DFT results

## FrSe2U in P6_3/mmc
r2SCAN+rVV10 results
absolute local spin moment on U including SOC: 2.51 μ_B
total spin magnetic moment with spin-orbit coupling: 2.89 μB per formula unit